Computed values

Task: estimate the r²SCAN result for orthorhombic MgNi2Ga3 (space group #63).
Answer: electron occupation of the 3d subshell per nickel atom 8.9, DOS-weighted average of E − EF over occupied Ni 3d states -2.28 eV, electron occupation of the 4s subshell per gallium atom 1.2, DOS-weighted average of E − EF over occupied Ga 4s states -6.89 eV, electron occupation of the 4p subshell per gallium atom 2.4 and DOS-weighted average of E − EF over occupied Ga 4p states -3.95 eV

Q: What does r²SCAN+U+rVV10 give for hexagonal Cs2CrCl6 (space group #186)?
A: The local magnetic moment on Cr is 2.07 μ_B.

Q: What does r²SCAN+rVV10 give for monoclinic KIn2UBr8 (space group #10)?
A: The formation energy is -1.26 eV per atom.

Task: estimate the r²SCAN+rVV10 result for monoclinic KP2Po (space group #11).
Answer: hull distance 2 meV/atom, cohesive energy of the solid 3.08 eV per atom, ρ_calc 4.40 g/cm3 and spin-orbit-corrected formation energy per atom -0.442 eV per atom

Task: estimate the r²SCAN+rVV10 result for monoclinic BaSr2In2Sb4 (space group #12).
Answer: Re(ε) at 633 nm 10 and ε″(633 nm) 11

Task: estimate the HSE result for holes trapped by the film itself in a-Ga0.4O0.6 (site-averaged) (remark: this method failed its lab check; a learned potential made the glass).
Answer: effective on-site correlation energy U at charge +1 -0.53 eV

Task: estimate the r²SCAN result for tetragonal Hf2ZrIn (space group #123).
Answer: CIELAB lightness L* 80, a* coordinate in CIELAB color space 4, CIELAB b* (+ yellow, − blue) 4 and C* value in CIELAB color space 6

Task: estimate the optB88-vdW result for 4H-SnS2 (space group #186).
Answer: minimum optical phonon frequency ω_min at the Γ point (imaginary modes negative) 31.64 1/cm

Q: What does r²SCAN give for a crystalline NbVN2 gate electrode on a-HfO2, interfacial oxygen 2 nm⁻² (remark: a learned potential made the glass; this method failed its lab check)?
A: The Φm,eff is 4.551 eV.

Q: What does r²SCAN give for FeRh3Ga2 (space group P-3m1)?
A: The average Bader charge of Fe is 0.75 e, the average Bader charge of Rh is -0.66 e and the average Bader charge of Ga is 0.62 e.

Task: estimate the r²SCAN result for tetragonal ordered Ba2.5Sr0.5Zn2 (space group #123).
Answer: bare intraband plasma frequency ħω_p 3.07 eV, lowest principal unscreened plasma frequency 1.90 eV, lowest volume plasmon energy Ep 7.98 eV, localised surface plasmon Q factor (−ε1/ε2) for 633 nm light 0.61, percentage of solar radiation absorbed by an opaque slab 36 % and visible light transmittance of a 10 nm film 40 %

Task: estimate the r²SCAN+rVV10 result for K3AuS2 (space group R-3c).
Answer: energy separation ΔE to the next valence band 0.00 eV

Q: What does r²SCAN give for monoclinic CuPtSe3 (space group #12)?
A: The density of states at the Fermi level is 0.56 per eV per atom.

Task: estimate the r²SCAN+U result for AcNbVO6 (space group C2).
Answer: electron occupation of the 6d subshell per actinium atom 0.9, occupied Ac 6d band centre relative to the VBM -4.15 eV, electron occupation of the 5f subshell per actinium atom 0.4, occupied Ac 5f band centre relative to the VBM -3.41 eV, electron occupation of the 4d subshell per niobium atom 2.5 and occupied Nb 4d band centre relative to the VBM -4.99 eV

Q: What does r²SCAN give for cubic LiZrRhPb (space group #216)?
A: The G_VRH is 57.11 GPa, the Hill-averaged Young's modulus is 148.6 GPa, the C11 is 175.4 GPa, the C12 is 98.76 GPa and the C44 is 74.60 GPa.

Task: estimate the r²SCAN+rVV10 result for a random substitutional alloy of ZnSnAs0.75Sb1.25 (space group #122).
Answer: formation energy -0.13 eV per atom

Q: What does r²SCAN give for tetragonal CsTa28Nb16Sb8 (space group #123)?
A: The volume is 22.0 A^3/atom.

Q: What does PET-OMat-S (machine-learned potential) give for Ta2MoO8 (space group Cmm2)?
A: The minimum optical phonon frequency ω_min at the Γ point (imaginary modes negative) is -290.6 1/cm.

Q: What does r²SCAN give for tetragonal Ti2NiGe2 (space group #122)?
A: The formation energy is -0.54 eV per atom.

Task: estimate the r²SCAN+rVV10 result for monoclinic NH4Y(C2O4)(SO4)·H2O (space group #14).
Answer: electron occupation of the 2p subshell per carbon atom 1.8, occupied C 2p band centre relative to the VBM -6.34 eV, electron occupation of the 3p subshell per sulfur atom 1.2, occupied S 3p band centre relative to the VBM -5.87 eV, electron occupation of the 2p subshell per oxygen atom 4.8 and occupied O 2p band centre relative to the VBM -3.00 eV

Q: What does r²SCAN give for hexagonal DyCuCd (space group #189)?
A: The reflectance at a wavelength of 450 nm is 56 %, the reflectance at a wavelength of 550 nm is 53 %, the reflectance at a wavelength of 633 nm is 47 % and the reflectance at a wavelength of 650 nm is 47 %.

Task: estimate the HSE result for rhombohedral Y2LuAlO6 (space group #148) (under biaxial strain of +1% in the (10-10) plane).
Answer: calculated energy gap 5.83 eV

Task: estimate the r²SCAN+rVV10 result for I4/mmm In(101) on R-3m Bi(0001).
Answer: interfacial work of separation 0.599 J/m2, shortest nearest-neighbour distance across the interface 3.15 angstrom and ΔΦ (In relative to Bi) -0.137 eV

Task: estimate the r²SCAN result for the (110) face of argutite (GeO2).
Answer: surface IP 8.27 eV